{"compound": "Ru2CuNiAl4", "space_group": "P4mm, No. 99", "method": "PBEsol", "volume of the unit cell (8 atoms) [Å³]": 102.3}
{"compound": "MgMn5O8", "space_group": "I-4m2, No. 119", "method": "r²SCAN+U", "unit-cell volume (Z = 2) [Å³]": 311.6}
{"compound": "TiCo2Ga", "space_group": "Fm-3m, No. 225", "method": "LDA", "remark": "doubtful", "cell volume [Å³]": 184.6, "number of atoms in the cell": 16, "volume per atom [Å³]": 11.54}
{"compound": "CuBi", "space_group": "Pmma", "method": "rev-vdW-DF2", "volume of the conventional unit cell (8 atoms) [Å³]": 174.7, "volume per atom [Å³]": 21.83}
{"compound": "UTiO5", "space_group": "P2221, No. 17", "method": "r²SCAN+rVV10", "conventional cell volume (14 atoms) [Å³]": 185.2}
{"compound": "CaZnTi4O8", "space_group": "Amm2, No. 38", "method": "PBEsol", "unit cell volume (28 atoms) [Å³]": 282.6}
{"compound": "K5Ni2Sn6As6", "space_group": "P3m1, No. 156", "method": "r²SCAN", "unit cell volume (Z = 1) [Å³]": 525.2}
{"compound": "Gd2NiRu3", "space_group": "R-3m", "method": "r²SCAN", "unit cell volume (hexagonal axes) [Å³]": 309.6, "number of atoms in the cell": 18, "volume per atom [Å³]": 17.20}
{"compound": "Mg24Zn8Te31Se", "space_group": "R3m, No. 160", "method": "HSEsol", "unit cell volume (hexagonal axes, 192 atoms) [Å³]": 6071}
{"compound": "lithium metaantimonate", "space_group": "R-3, No. 148", "method": "r²SCAN", "unit cell volume (hexagonal axes) [Å³]": 339.3, "number of formula units Z": 6}
{"compound": "Pb3Sn3Se2Te4", "space_group": "C2/m", "method": "PBEsol", "unit-cell volume [Å³]": 734.4, "number of formula units Z": 2, "volume per atom [Å³]": 30.60}
{"compound": "scrutinyite (plumbic oxide)", "method": "BEEF-vdW", "unit cell volume [Å³]": 175.3, "number of atoms in the cell": 12, "volume per atom [Å³]": 14.61}
{"compound": "Pb2CdSn2S5", "space_group": "R-3m, No. 166", "method": "r²SCAN", "volume of the conventional unit cell (hexagonal axes, Z = 3) [Å³]": 735.2, "volume per atom [Å³]": 24.51}
{"compound": "SiGe", "space_group": "Cc, No. 9", "method": "Tersoff (force field)", "cell volume V [Å³]": 680.7, "number of formula units Z": 16}
{"compound": "AuSi2P3", "space_group": "Imm2", "method": "r²SCAN", "unit cell volume (12 atoms) [Å³]": 229.3}
{"compound": "Ru2Ge3", "space_group": "P-4c2", "method": "PBE0", "volume of the unit cell [Å³]": 300.4, "number of atoms in the cell": 20, "volume per atom [Å³]": 15.02}
{"compound": "Mn3Fe8O16", "space_group": "P2, No. 3", "method": "r²SCAN+U", "unit cell volume [Å³]": 295.9, "number of atoms in the cell": 27}
{"compound": "WTiO4", "space_group": "P21/c, No. 14", "method": "PET-OMat-S (machine-learned potential)", "cell volume [Å³]": 138.9, "number of atoms in the cell": 12}
{"compound": "Y2CF2", "space_group": "R-3m", "method": "r²SCAN+rVV10", "unit cell volume (hexagonal axes, 15 atoms) [Å³]": 235.1}
{"compound": "GaAs", "space_group": "P63/mmc", "method": "MACE-MPA-0 (machine-learned potential)", "unit cell volume [Å³]": 78.01, "number of formula units Z": 2}
{"compound": "LaLuY2O6", "space_group": "P3m1, No. 156", "method": "PBE", "volume of the unit cell (Z = 1) [Å³]": 141.3}
{"compound": "MoPd3", "space_group": "R-3m, No. 166", "method": "EAM (force field)", "conventional cell volume (hexagonal axes) [Å³]": 185.1, "number of atoms in the cell": 12}
{"compound": "InAlSb2", "space_group": "P3m1, No. 156", "method": "PBEsol", "conventional cell volume (4 atoms) [Å³]": 127.4, "volume per atom [Å³]": 31.85}
{"compound": "Rb2AgFeF6", "space_group": "Fm-3m", "method": "HSE06", "volume of the unit cell (40 atoms) [Å³]": 671.6, "volume per atom [Å³]": 16.79}
{"compound": "tungsten monophosphide", "space_group": "P-6m2, No. 187", "method": "PBEsol", "cell volume [Å³]": 28.51, "number of atoms in the cell": 2, "volume per atom [Å³]": 14.26}
{"compound": "K2Ba2W3O12", "space_group": "P1, No. 1", "method": "r²SCAN", "unit-cell volume [Å³]": 392.2, "number of formula units Z": 1}
{"compound": "cubic scandium(III) fluoride", "method": "r²SCAN", "unit cell volume (4 atoms) [Å³]": 66.00}
{"compound": "In3GaAl2As6", "space_group": "Cm, No. 8", "method": "TPSS", "unit-cell volume [Å³]": 625.1, "number of atoms in the cell": 24}
{"compound": "LiMgAlTeO6", "space_group": "R3, No. 146", "method": "r²SCAN", "unit-cell volume (hexagonal axes, Z = 3) [Å³]": 302.4}
{"compound": "WRu2Zn", "space_group": "Fm-3m, No. 225", "method": "PET-OMat-S (machine-learned potential)", "unit cell volume [Å³]": 229.7, "number of atoms in the cell": 16, "volume per atom [Å³]": 14.36}
{"compound": "wurtzite aluminium arsenide", "space_group": "P63mc, No. 186", "method": "GFN1-xTB (tight binding)", "unit-cell volume (Z = 2) [Å³]": 86.76, "volume per atom [Å³]": 21.69}
{"compound": "spinel magnesium gallium oxide", "method": "SevenNet-0 (machine-learned potential)", "conventional cell volume (Z = 8) [Å³]": 605.4}